{"compound": "Cs3NbO4", "space_group": "I-43m", "method": "DFT (PBEsol)", "formation energy [eV/atom]": -2.13}